Computed values

Zn₂TiO₄ (zinc orthotitanate) (Fd3̄m), lattice fixed to that of Zn₂HfO₄
functional: RS-DDH
calculated band-gap energy: 5.27 eV
observed: unstrained Zn2TiO4 (cubic inverse spinel, Fd-3m): optical gap = 3.44 eV (direct Tauc plot, phase assigned within multiphase powder, diffuse reflectance Tauc plot)

YScInGa (F4̄3m)
functional: r2SCAN
optical absorption per unit volume of a small spherical particle in water between 400 and 700 nm: 13 μm²/μm³
optical absorption per unit volume of a small spherical particle in water between 700 and 1350 nm: 3.8 μm²/μm³

BaPt₃P (P4mm), lattice fixed to that of SrPt₃P
functional: OFR2
N(E) within ~0.2 eV of E_F: 0.582 states/eV per atom

RbSr2TlI6 (R3)
functional: HSE06+BSE
exciton binding energy (lowest direct state): 0.806 eV
lowest optically allowed excitonic transition energy: 3.939 eV
RI at 589 nm (incl. excitons): 2.162

CrH₂P₃O₁₀·2H₂O (P2/c)
functional: r2SCAN+U+rVV10
hole eff. mass (in-plane): 4.0 m_e
hole density-of-states effective mass: 4.7 m_e
hole effective density of states (Nv) at 300 K: 2.6e+20 cm^-3
VB1–VB2 splitting in the spin channel of the VBM: 0.00 eV
E_VBM − E_VBM(opposite spin): 1.14 eV

ErMgSn (I4/mmm)
functional: r2SCAN
interband ε_2 at 0.5 eV: 29
interband ε_2 at 0.75 eV: 27
interband ε_2 at 1 eV: 23
interband ε_2 at 1.25 eV: 20
interband ε_2 at 1.5 eV: 18
interband ε_2 at 2 eV: 16

Hg2Cd2ZnTe5 (I-4m2)
functional: HSE06+D3
net magnetization: 0.00 μ_B/atom

Cs₂SiBrCl₅ (I4mm)
functional: HSE06
calculated smallest direct band-gap energy E_g,dir: 3.99 eV
calculated band-gap energy (incl. SOC): 3.86 eV
calculated smallest direct gap including spin–orbit coupling (SOC): 3.86 eV